| Formula | Symmetry | Case | Functional | Remark | Lowest optical-branch frequency at the BZ center (negative for an imaginary mode) [cm^-1] |
|---|---|---|---|---|---|
| NaLi2MoF6 | R-3, no. 148 | +1.5% uniaxial strain along [0001] | HSE06 | - | 102.6 |
| NbCoGa2 | P4/mmm | - | PBEsol | - | 119.7 |
| CaZnSn | P4/nmm, no. 129 | - | vdW-DF-cx | - | 57.83 |
| Sc2GeTe | P63/mmc, no. 194 | +3.6% uniaxial strain along [11-20], other dimensions held | MACE-MPA-0 (machine-learned potential) | - | 69.55 |
| ScCuS2 | R-3m, no. 166 | - | LDA | - | 73.05 |
| ordered ZrTa0.5Nb0.5O4F | P2, no. 3 | +2.25% biaxial strain in the (001) plane | PET-OMAD-S (machine-learned potential) | - | 97.11 |
| YZrFeAl3 | R3m, no. 160 | - | HSE06 | doubtful | 130.0 |
| MnW3Co8 | P-4m2, no. 115 | - | SevenNet-l3i5 (machine-learned potential) | - | -69.86 |
| Na2ZnO2 | Ibam, no. 72 | - | SevenNet-0 (machine-learned potential) | - | -74.58 |
| tetragonal SrRuO3 | I4/mcm, no. 140 | -2% uniaxial strain along [001] | PBEsol | doubtful | -66.73 |
| tetragonal HfO2 | - | -1.2% biaxial strain in the (100) plane | PBEsol | doubtful: two programs disagree under PBEsol | 60.03 |
| δ-AuSn | P63/mmc, no. 194 | +3% uniaxial strain along [1-100], other dimensions held | PBEsol | - | 47.03 |